{"compound": "Hf2TiC3", "space_group": "P-3m1", "method": "r²SCAN", "unit cell volume (Z = 1) [Å³]": 70.38}